DFT results

Within AM05, AgAl$_2$Se$_4$ [P$\bar{4}$2m] is found to have a unit cell volume of 174.8 Å³, a number of formula units Z of 1 and a volume per atom of 24.97 Å³. Within optB88-vdW, B$_2$NP [Cmm2] is found to have a unit cell volume of 104.2 Å³, a number of formula units Z of 2 and a volume per atom of 13.03 Å³. Ag$_3$Sn [I4/mmm] was studied in optB88-vdW, where its unit cell volume (8 atoms) equals 161.2 Å³. Within r2SCAN, MgZn$_3$Te$_4$ [P$\bar{4}$m2] is found to have a unit cell volume of 238.5 Å³ and a number of formula units Z of 1. diindium tritelluride [R$\bar{3}$m] was studied in PBE+D3(BJ), where its unit cell volume (hexagonal axes, Z = 3) equals 445.5 Å³ and its volume per atom equals 29.70 Å³. K13Cu15Te14 [P3] was studied in HSE06+D3, where its unit cell volume equals 1113 Å³, its number of atoms in the cell equals 42 and its volume per atom equals 26.49 Å³. Within r²SCAN+rVV10, Sc$_2$Te$_2$Se [Fdd2] is found to have a unit cell volume (Z = 16) of 2225 Å³. Ti$_3$B$_4$ [Immm] was studied in AM05, where its unit cell volume (14 atoms) equals 132.8 Å³. B2 AgSc was studied in PBE, where its unit cell volume (2 atoms) equals 40.49 Å³. Within PBE+D4, LuGaO$_3$ [Cm] is found to have a unit cell volume of 320.3 Å³ and a number of atoms in the cell of 20. Bi$_2$O$_2$(SO$_3$) [P1] was studied in r2SCAN, where its unit cell volume equals 116.2 Å³ and its number of atoms in the cell equals 8. Within PBE+D3(BJ), Ga$_2$TeSe [R3m] is found to have a unit cell volume (hexagonal axes) of 326.0 Å³ and a number of atoms in the cell of 12. Within SevenNet-0 (machine-learned potential), Ag$_2$IBr [P4/mmm] is found to have a unit cell volume of 108.7 Å³ and a number of atoms in the cell of 4. Ag2NaAsSe4 [I-4] was studied in r²SCAN+D3(BJ), where its unit cell volume (16 atoms) equals 429.0 Å³. Within PBEsol, YScAl$_2$N$_4$ [P4mm] is found to have a unit cell volume of 87.32 Å³ and a number of formula units Z of 1. Within WC, Pb5ZnS3Te3 [P3m1] is found to have a unit cell volume of 330.6 Å³ and a number of formula units Z of 1. Within r2SCAN, Li$_3$CuV$_4$O$_{12}$ [C2] is found to have a unit cell volume of 514.8 Å³, a number of atoms in the cell of 40 and a volume per atom of 12.87 Å³. Within r²SCAN+rVV10, C4H10N2S [P21/c] is found to have a unit cell volume (68 atoms) of 599.1 Å³. Within PBEsol, Sr2Au6Pb [Fm-3m] is found to have a unit cell volume of 864.4 Å³ and a number of formula units Z of 4. BaCa$_2$O$_3$ [Pnma] was studied in r2SCAN, where its unit cell volume (24 atoms) equals 494.6 Å³. YPd$_6$Sb [P4/mmm] was studied in PET-OMAD-S (machine-learned potential), where its unit cell volume equals 129.8 Å³ and its number of formula units Z equals 1. Within r²SCAN+rVV10, Zr$_2$BBr$_2$ [R$\bar{3}$m] is found to have a unit cell volume (hexagonal axes) of 315.6 Å³ and a number of atoms in the cell of 15. rock-salt CaTe [Fm-3m] was studied in PBEsol, where its unit cell volume equals 249.1 Å³ and its number of atoms in the cell equals 8. MgCd2HgS4 [P3m1] was studied in LDA, where its unit cell volume equals 188.2 Å³ and its number of atoms in the cell equals 8.